r²SCAN predicts that Zr3Pd2Al in P4/mmm has a formation energy of -0.55 eV/atom.
r²SCAN gives Sr$_{4}$BiO$_{6}$ in R$\bar{3}$c, no. 167 a relative change in magnetic moment per unit volumetric strain, (dM/M)/(dV/V) of 0.04 and a K of 80.6 GPa.